At the r2SCAN+rVV10 and r2SCAN level, silver copper tantalum selenide (AgCu2TaSe4) (space group P-42m) shows a wavenumber of the most intense Raman band of 241 cm⁻¹, an integrated intensity of the strongest Raman line as a percentage of the total of 49, a scattering efficiency of the most intense Raman band of 1900 ×10⁻⁹ per cm per sr, a Raman scattering efficiency integrated over the whole spectrum of 4000 ×10⁻⁹ per cm per sr and a mean optical dielectric constant of 6.22.
At the HSE06 level, palladium phosphide (PdP2) (space group C2/c) shows a theoretical bandgap energy of 1.01 eV. Experimentally, PdP2 (C2/c) has a band gap of 0.65 eV.